{"formula": "Pr5Ir4Sn10", "sg": "P4/mbm", "xc": "r²SCAN", "remark": "4f levels left out", "hull distance [meV per atom]": 0.0, "D(E_F) [per eV per atom]": 0.42, "band-structure Sommerfeld coefficient γ_band [mJ/(mol K²)]": 18.8, "ρ [g/cc]": 9.47, "ΔE_f with SOC [eV atom⁻¹]": -0.734}
{"formula": "Hf5Ru4Au", "sg": "P4/mmm", "xc": "r²SCAN", "hull distance [meV per atom]": 39, "atomization energy per atom [eV atom⁻¹]": 6.81, "D(E_F) [per eV per atom]": 0.32, "band-structure Sommerfeld coefficient γ_band [mJ/(mol K²)]": 7.4, "ρ [g/cc]": 14.26, "ΔE_f with SOC [eV atom⁻¹]": -0.782}